Calculated properties

Q: What does DFT (r2SCAN) give for CaBi2O6 (P-31m)?
A: The wavenumber ν̃ of the most intense IR line is 443 cm^-1, the infrared intensity I$_{IR}$ of the strongest IR-active phonon is 3100 km/mol, the sum of IR intensities is 5710 km/mol and the highest polar longitudinal optical phonon frequency is 595 cm^-1.

Q: What does r2SCAN+rVV10 and r2SCAN give for Ga$_2$Rb$_2$P$_2$S$_9$ (Pmn2$_1$)?
A: The wavenumber ν̃ of the most intense IR line is 548 cm^-1, the infrared intensity I$_{IR}$ of the strongest IR-active phonon is 615 km/mol, the sum of IR intensities is 3223 km/mol and the highest polar longitudinal optical phonon frequency is 659 cm^-1.

Task: estimate the r2SCAN+rVV10 and r2SCAN result for In$_4$CdP$_4$S (R3m).
Answer: wavenumber ν̃ of the most intense IR line 305 cm^-1, infrared intensity I$_{IR}$ of the strongest IR-active phonon 1295 km/mol, sum of IR intensities 3770 km/mol and highest polar longitudinal optical phonon frequency 345 cm^-1

Task: estimate the r2SCAN+rVV10 and r2SCAN result for BaBS$_3$ (P1).
Answer: wavenumber ν̃ of the most intense IR line 951 cm^-1, infrared intensity I$_{IR}$ of the strongest IR-active phonon 652 km/mol, sum of IR intensities 1739 km/mol and highest polar longitudinal optical phonon frequency 980 cm^-1

Q: What does DFT (r2SCAN) give for Ba$_2$VO$_7$P (Cm)?
A: The wavenumber ν̃ of the most intense IR line is 831 cm^-1, the infrared intensity I$_{IR}$ of the strongest IR-active phonon is 1637 km/mol, the sum of IR intensities is 8850 km/mol and the highest polar longitudinal optical phonon frequency is 1122 cm^-1.

Q: What does DFT (r2SCAN) give for calcite-type aluminum orthoborate?
A: The wavenumber ν̃ of the most intense IR line is 1259 cm^-1, the infrared intensity I$_{IR}$ of the strongest IR-active phonon is 2150 km/mol, the sum of IR intensities is 4520 km/mol and the highest polar longitudinal optical phonon frequency is 1452 cm^-1.

Task: estimate the DFT (r2SCAN) result for AlBiO$_4$ (Cmmm).
Answer: wavenumber ν̃ of the most intense IR line 414 cm^-1, infrared intensity I$_{IR}$ of the strongest IR-active phonon 1702 km/mol, sum of IR intensities 5117 km/mol and highest polar longitudinal optical phonon frequency 754 cm^-1

Task: estimate the r2SCAN+U and HSE06 result for cobalt metaphosphate (CoP$_2$O$_6$) (C2/c).
Answer: wavenumber ν̃ of the most intense IR line 996 cm^-1, infrared intensity I$_{IR}$ of the strongest IR-active phonon 1339 km/mol, sum of IR intensities 6555 km/mol and highest polar longitudinal optical phonon frequency 1369 cm^-1

Task: estimate the DFT (r2SCAN) result for Cu$_2$SiS$_3$ (Cmc2$_1$).
Answer: wavenumber ν̃ of the most intense IR line 552 cm^-1, infrared intensity I$_{IR}$ of the strongest IR-active phonon 561 km/mol, sum of IR intensities 1813 km/mol and highest polar longitudinal optical phonon frequency 583 cm^-1

Q: What does DFT (r2SCAN) give for Cu2GaAlS4 (I-4)?
A: The wavenumber ν̃ of the most intense IR line is 433 cm^-1, the infrared intensity I$_{IR}$ of the strongest IR-active phonon is 799 km/mol, the sum of IR intensities is 2272 km/mol and the highest polar longitudinal optical phonon frequency is 469 cm^-1.

Q: What does DFT (r2SCAN) give for beta-lithium phosphate?
A: The wavenumber ν̃ of the most intense IR line is 1006 cm^-1, the infrared intensity I$_{IR}$ of the strongest IR-active phonon is 711 km/mol, the sum of IR intensities is 4249 km/mol and the highest polar longitudinal optical phonon frequency is 1138 cm^-1.

Q: What does r2SCAN+rVV10 and r2SCAN give for zinc indium selenide (ZnIn$_2$Se$_4$) (P$\bar{4}$2m)?
A: The wavenumber ν̃ of the most intense IR line is 192 cm^-1, the infrared intensity I$_{IR}$ of the strongest IR-active phonon is 329 km/mol, the sum of IR intensities is 1223 km/mol and the highest polar longitudinal optical phonon frequency is 241 cm^-1.

Q: What does DFT (r2SCAN) give for sodium aluminate (NaAlO$_2$) (Pna2$_1$)?
A: The wavenumber ν̃ of the most intense IR line is 793 cm^-1, the infrared intensity I$_{IR}$ of the strongest IR-active phonon is 376 km/mol, the sum of IR intensities is 1969 km/mol and the highest polar longitudinal optical phonon frequency is 922 cm^-1.

Task: estimate the DFT (r2SCAN) result for TaMgLaSrO$_6$ (Pc).
Answer: wavenumber ν̃ of the most intense IR line 267 cm^-1, infrared intensity I$_{IR}$ of the strongest IR-active phonon 862 km/mol, sum of IR intensities 9454 km/mol and highest polar longitudinal optical phonon frequency 784 cm^-1

Q: What does r2SCAN and HSE06 give for Y$_{11}$Gd$_5$O$_{24}$ (P1)?
A: The wavenumber ν̃ of the most intense IR line is 353 cm^-1, the infrared intensity I$_{IR}$ of the strongest IR-active phonon is 3887 km/mol, the sum of IR intensities is 33506 km/mol and the highest polar longitudinal optical phonon frequency is 619 cm^-1.

Task: estimate the r2SCAN+U and HSE06 result for WVMg$_2$O$_6$ (P1).
Answer: wavenumber ν̃ of the most intense IR line 477 cm^-1, infrared intensity I$_{IR}$ of the strongest IR-active phonon 1273 km/mol, sum of IR intensities 11038 km/mol and highest polar longitudinal optical phonon frequency 811 cm^-1

Q: What does DFT (r2SCAN) give for KSCN (Pbcm)?
A: The wavenumber ν̃ of the most intense IR line is 2074 cm^-1, the infrared intensity I$_{IR}$ of the strongest IR-active phonon is 526 km/mol, the sum of IR intensities is 1208 km/mol and the highest polar longitudinal optical phonon frequency is 2099 cm^-1.

Q: What does DFT (r2SCAN) give for Zn$_4$B$_6$O$_{12}$Te (I$\bar{4}$3m)?
A: The wavenumber ν̃ of the most intense IR line is 858 cm^-1, the infrared intensity I$_{IR}$ of the strongest IR-active phonon is 13214 km/mol, the sum of IR intensities is 21561 km/mol and the highest polar longitudinal optical phonon frequency is 1118 cm^-1.

Task: estimate the r2SCAN+U+rVV10 and HSE06 result for CrXeF6 (P21/c).
Answer: wavenumber ν̃ of the most intense IR line 508 cm^-1, infrared intensity I$_{IR}$ of the strongest IR-active phonon 515 km/mol, sum of IR intensities 2388 km/mol and highest polar longitudinal optical phonon frequency 781 cm^-1

Q: What does r2SCAN and HSE06 give for Ru$_2$Ba$_5$O$_9$Br$_2$ (P6$_3$/mmc)?
A: The wavenumber ν̃ of the most intense IR line is 614 cm^-1, the infrared intensity I$_{IR}$ of the strongest IR-active phonon is 5526 km/mol, the sum of IR intensities is 12141 km/mol and the highest polar longitudinal optical phonon frequency is 758 cm^-1.

Q: What does r2SCAN+rVV10 and r2SCAN give for potassium lanthanum sulfide (KLaS$_2$) (R$\bar{3}$m)?
A: The wavenumber ν̃ of the most intense IR line is 174 cm^-1, the infrared intensity I$_{IR}$ of the strongest IR-active phonon is 1212 km/mol, the sum of IR intensities is 1517 km/mol and the highest polar longitudinal optical phonon frequency is 294 cm^-1.

Q: What does r2SCAN+rVV10 and r2SCAN give for CdSmCsSe$_3$ (Cmcm)?
A: The wavenumber ν̃ of the most intense IR line is 115 cm^-1, the infrared intensity I$_{IR}$ of the strongest IR-active phonon is 366 km/mol, the sum of IR intensities is 1001 km/mol and the highest polar longitudinal optical phonon frequency is 216 cm^-1.